First-principles data

Mg4SrY3 [P4/mmm]
functional: r²SCAN
ΔE_hull: 48 meV/atom
E_coh: 2.68 eV atom⁻¹
density of states at the Fermi level: 0.88 per eV per atom
Sommerfeld parameter γ from the bare DOS at EF: 16.72 mJ/(mol K²)
density ρ: 3.16 g/cm^3

MnRu4Si2V [R-3m]
functional: r²SCAN
ΔE_hull: 0.0 meV/atom
E_coh: 5.93 eV atom⁻¹
density of states at the Fermi level: 0.34 per eV per atom
Sommerfeld parameter γ from the bare DOS at EF: 6.40 mJ/(mol K²)
density ρ: 9.17 g/cm^3

Ca3Pd3Zn2 [Cmcm]
functional: r²SCAN
ΔE_hull: 36 meV/atom
E_coh: 3.33 eV atom⁻¹
density of states at the Fermi level: 0.36 per eV per atom
Sommerfeld parameter γ from the bare DOS at EF: 6.88 mJ/(mol K²)
density ρ: 5.62 g/cm^3

CCoFeGe2La2 [Cm]
functional: r²SCAN
ΔE_hull: 50 meV/atom
E_coh: 5.21 eV atom⁻¹
density of states at the Fermi level: 0.32 per eV per atom
Sommerfeld parameter γ from the bare DOS at EF: 5.32 mJ/(mol K²)
density ρ: 6.94 g/cm^3

Cu2NiCo [P4/mmm]
functional: PBEsol+DMFT
electronic specific-heat coefficient γ: 106.00 mJ/(mol K²)

CsK2Yb(PO4)2 [P-3m1]
functional: r²SCAN
heat capacity at constant volume (50 K): 77 J/(mol K)
heat capacity at constant volume (100 K): 150 J/(mol K)
heat capacity at constant volume (200 K): 217 J/(mol K)
heat capacity at constant volume (298 K): 256 J/(mol K)
heat capacity at constant volume (600 K): 312 J/(mol K)
heat capacity at constant volume (1000 K): 335 J/(mol K)

Al8FeY2 [P4/mmm]
functional: r²SCAN
ΔE_hull: 36 meV/atom
E_coh: 4.17 eV atom⁻¹
density of states at the Fermi level: 0.29 per eV per atom
Sommerfeld parameter γ from the bare DOS at EF: 7.6 mJ/(mol K²)
density ρ: 3.76 g/cm^3

RbSe2V [Fddd]
functional: r²SCAN+rVV10
heat capacity at constant volume (50 K): 48.0 J/(mol K)
heat capacity at constant volume (100 K): 71.2 J/(mol K)
heat capacity at constant volume (200 K): 88.8 J/(mol K)
heat capacity at constant volume (298 K): 94.4 J/(mol K)
heat capacity at constant volume (600 K): 98.4 J/(mol K)
heat capacity at constant volume (1000 K): 99.2 J/(mol K)

ScCu6Si2 [P4/mmm]
functional: r²SCAN
ΔE_hull: 39 meV/atom
E_coh: 4.34 eV atom⁻¹
density of states at the Fermi level: 0.33 per eV per atom
Sommerfeld parameter γ from the bare DOS at EF: 7.11 mJ/(mol K²)
density ρ: 6.75 g/cm^3

GaPt2Sc3 [P4/mmm]
functional: r²SCAN
ΔE_hull: 35 meV/atom
E_coh: 5.48 eV atom⁻¹
density of states at the Fermi level: 0.46 per eV per atom
Sommerfeld parameter γ from the bare DOS at EF: 6.42 mJ/(mol K²)
density ρ: 9.15 g/cm^3
ΔHf (incl. SOC): -1.080 eV atom⁻¹

Mo2O7Si2 [P-31m]
functional: r²SCAN+U, quasi-harmonic to first order, at constant pressure, with the electrons' part, if any
CP (r²SCAN+U, T = 300 K): 182 J/(mol K)

ordered Sn0.5Si0.5O2 [P2/c]
functional: r²SCAN
lowest zone-center optical phonon frequency (negative if imaginary): 162.9 1/cm
αV/3 (300 K): 4.066 ×10⁻⁶ K⁻¹
overall Grueneisen parameter (T = 300 K): 1.112
molar heat capacity at constant pressure and 300 K: 48.87 J/(mol K)
entropy at 298.15 K: 37.32 J/(mol K)

CaMn7O12 [Im-3]
functional: r²SCAN+U
ΔE_hull: 0.0 meV/atom
density of states at the Fermi level: 0.12 per eV per atom
Sommerfeld parameter γ from the bare DOS at EF: 5.8 mJ/(mol K²)
density ρ: 5.08 g/cm^3

AlBaCa [I4mm]
functional: r²SCAN
ΔE_hull: 75 meV/atom
E_coh: 2.69 eV atom⁻¹
density of states at the Fermi level: 0.36 per eV per atom
Sommerfeld parameter γ from the bare DOS at EF: 2.52 mJ/(mol K²)
density ρ: 2.99 g/cm^3

Gd4N5U [I4/m]
functional: r²SCAN
ΔE_hull: 6 meV/atom
E_coh: 6.31 eV atom⁻¹
density of states at the Fermi level: 0.28 per eV per atom
Sommerfeld parameter γ from the bare DOS at EF: 6.5 mJ/(mol K²)
density ρ: 10.28 g/cm^3
ΔHf (incl. SOC): -1.775 eV atom⁻¹

nevskite (BiSe) [P-3m1]
functional: r²SCAN+rVV10
vibrational contribution to the entropy at 50 K: 19.8 J/(mol K)
vibrational contribution to the entropy at 100 K: 44.6 J/(mol K)
vibrational contribution to the entropy at 200 K: 76.0 J/(mol K)
vibrational contribution to the entropy at 298 K: 95.4 J/(mol K)
vibrational contribution to the entropy at 600 K: 129.8 J/(mol K)
vibrational contribution to the entropy at 1000 K: 155.2 J/(mol K)
experimental value: standard entropy = 101.2 J/(mol K) (298.15 K, heat capacity integration)

Y6AsTe2Se3 [C2/m]
functional: r²SCAN+rVV10
ΔE_hull: 37 meV/atom
E_coh: 5.38 eV atom⁻¹
density of states at the Fermi level: 0.38 per eV per atom
Sommerfeld parameter γ from the bare DOS at EF: 10.8 mJ/(mol K²)
density ρ: 5.95 g/cm^3
ΔHf (incl. SOC): -1.862 eV atom⁻¹

InNi2Sn3 [Pn-3m]
functional: PBEsol+DMFT
electronic specific-heat coefficient γ: 6.744 mJ/(mol K²)

Br4CsRbZn [P2_1/m]
functional: r²SCAN+rVV10
vibrational contribution to the entropy at 50 K: 93.1 J/(mol K)
vibrational contribution to the entropy at 100 K: 183.4 J/(mol K)
vibrational contribution to the entropy at 200 K: 292.6 J/(mol K)
vibrational contribution to the entropy at 298 K: 359.8 J/(mol K)
vibrational contribution to the entropy at 600 K: 480.9 J/(mol K)
vibrational contribution to the entropy at 1000 K: 569.8 J/(mol K)

GeHf3N2 [P6_3/mmc]
functional: r²SCAN
vibrational contribution to the entropy at 50 K: 15.6 J/(mol K)
vibrational contribution to the entropy at 100 K: 54.0 J/(mol K)
vibrational contribution to the entropy at 200 K: 117.6 J/(mol K)
vibrational contribution to the entropy at 298 K: 165.0 J/(mol K)
vibrational contribution to the entropy at 600 K: 260.4 J/(mol K)
vibrational contribution to the entropy at 1000 K: 334.2 J/(mol K)

CoHfRuSc [P4mm]
functional: r²SCAN
ΔE_hull: 14 meV/atom
E_coh: 5.93 eV atom⁻¹
density of states at the Fermi level: 0.29 per eV per atom
Sommerfeld parameter γ from the bare DOS at EF: 2.76 mJ/(mol K²)
density ρ: 9.83 g/cm^3
ΔHf (incl. SOC): -0.581 eV atom⁻¹

Ti5Ga2Si [I4/mcm]
functional: r²SCAN
ΔE_hull: 79 meV/atom
E_coh: 4.75 eV atom⁻¹
density of states at the Fermi level: 0.68 per eV per atom
Sommerfeld parameter γ from the bare DOS at EF: 12.80 mJ/(mol K²)
density ρ: 5.22 g/cm^3

As2B3Sb [P3m1]
functional: PBEsol
lowest zone-center optical phonon frequency (negative if imaginary): 97.38 1/cm
αV/3 (300 K): 4.259 ×10⁻⁶ K⁻¹
α⊥c(300 K): 4.395 ×10⁻⁶ K⁻¹
CTE ∥ c at 300 K: 3.987 ×10⁻⁶ K⁻¹
overall Grueneisen parameter (T = 300 K): 0.817
molar heat capacity at constant pressure and 300 K: 107.04 J/(mol K)

VMn2 [Fd-3m]
functional: PBEsol+DMFT
electronic specific-heat coefficient γ: 23.337 mJ/(mol K²)